First-principles data

| formula | symmetry | method | result |
|---|---|---|---|
| KLiIrBr₆ | P-31c | r²SCAN+rVV10 | site-resolved magnetic moment (Ir) 0.50 μ_B; site-resolved magnetic moment (Br) 0.05 μ_B |
| Ba₂CaCuMo₂F₁₄ | C2/c | r²SCAN+U | site-resolved magnetic moment (Cu) -0.74 μ_B; site-resolved magnetic moment (Mo) 1.69 μ_B |